Calculated properties

Calculations on Zn$_{2}$(PO$_{4}$)(OH) (zinc hydroxide phosphate) in P-1 with DFT-r2SCAN yield a Pugh ratio (K/G) of 2.16, a speed of longitudinal sound waves of 5.51 km/s, a transverse speed of sound of 2.95 km/s, a mean sound velocity v$_{m}$ of 3.29 km/s, a θ$_{Debye}$ of 443 K and a minimum phonon thermal conductivity of 1.3 W m-1 K-1.